Computed values

With r2SCAN meta-GGA, we obtain for WMn₂B₄ [Immm, no. 71] a maximum magnetic moment on an individual atom of 2.16 μ_B, a magnetization of 0.82 T, a modulus of the electron spin polarization P(EF) of 29 % and an energy of the lowest non-ferromagnetic order relative to the ferromagnetic state of 19 meV per magnetic atom. Calculations on NaLaVO₄ [P2₁/c, no. 14] with r2SCAN+U (remark: the magnetic order is undecided) yield a maximum magnetic moment on an individual atom of 0.70 μ_B, a magnetization of 0.12 T and an energy of the lowest non-ferromagnetic order relative to the ferromagnetic state of 1 meV per magnetic atom.